Simulation summary

When Pt2CuGe in P4/mmm is calculated with r²SCAN, the Pt 5d orbital occupancy per atom is 9.0, the occupied Pt 5d band centre relative to EF is -4.01 eV, the Cu 3d orbital occupancy per atom is 9.8, the occupied Cu 3d band centre relative to EF is -2.87 eV, the Ge 4s orbital occupancy per atom is 1.5 and the occupied Ge 4s band centre relative to EF is -9.71 eV.

We ran r²SCAN on hexagonal intermetallic CaNi₂In₉ in P6/mmm, hexagonal and found that its Ni 3d orbital occupancy per atom is 8.9, its occupied Ni 3d band centre relative to EF is -2.23 eV, its In 5s orbital occupancy per atom is 1.2, its occupied In 5s band centre relative to EF is -5.71 eV, its In 5p orbital occupancy per atom is 2.1 and its occupied In 5p band centre relative to EF is -3.72 eV.